Computed values

When Ba(BrO3)2·H2O in C2/c is calculated with r2SCAN, the unit cell volume (48 atoms) is 692.2 Å³ and the volume per atom is 14.42 Å³.

When RbCe2S4 in Pnma is calculated with r2SCAN+rVV10, the volume of the conventional unit cell is 775.9 Å³ and the number of formula units Z is 4.

We ran HSE06 on tetragonal NbRh₂Al₃ in P4/mmm, #123 and found that its conventional cell volume is 85.28 Å³ and its number of atoms in the cell is 6.

We ran r2SCAN+D3(BJ)-ATM on tetragonal KNaO in P4/nmm, #129 and found that its unit cell volume (6 atoms) is 95.25 Å³.

We ran AM05 on tetragonal CdLaCuGa₂ in I4̄m2, #119 and found that its cell volume is 198.9 Å³ and its number of formula units Z is 2.

We ran PET-MAD-S 1.6+D3(BJ) (machine-learned potential) on triclinic Au₂AsPSe₈ in P1, #1 and found that its unit cell volume (12 atoms) is 345.5 Å³.

When α-strontium is calculated with r2SCAN+rVV10, the cell volume is 224.7 Å³, the number of atoms in the cell is 4 and the volume per atom is 56.18 Å³.

When triclinic Li₂ZnGeTe₂Se₂ in P1, #1 is calculated with r2SCAN, the volume of the conventional unit cell is 212.2 Å³ and the number of atoms in the cell is 8.

When Y3Rh6Ga5 in Pmmn is calculated with r2SCAN, the volume of the unit cell is 476.8 Å³ and the number of formula units Z is 2.

When MgIr2Zn6 in R-3m is calculated with r2SCAN, the cell volume V (hexagonal axes, 27 atoms) is 376.1 Å³.

We ran r2SCAN on orthorhombic EuNiGa in Pnma, #62 and found that its cell volume V is 227.6 Å³, its number of atoms in the cell is 12 and its volume per atom is 18.97 Å³.

When hexagonal Sr₃ZnAl₃Si₂ in P6̄2m, #189 is calculated with revTPSS, the unit cell volume is 203.8 Å³ and the number of atoms in the cell is 9.

We ran r2SCAN+U on hexagonal NaVF₃ in P6₃22, #182 and found that its cell volume is 137.2 Å³, its number of atoms in the cell is 10 and its volume per atom is 13.72 Å³.

When B20 RuGe is calculated with SevenNet-0 (machine-learned potential), the unit cell volume (Z = 4) is 117.5 Å³.

We ran PBEsol on tetragonal V₂Co in I4/mcm, #140 and found that its unit cell volume (Z = 4) is 146.4 Å³.

We ran PET-OMat-S (machine-learned potential) on trigonal VAlBi in P3₁12, #151 and found that its cell volume is 168.5 Å³ and its number of atoms in the cell is 9.